Computed values

CrMnNi6 (space group P4/mmm) was studied in r2SCAN, where its unit-cell volume equals 88.40 Å³ and its number of atoms in the cell equals 8.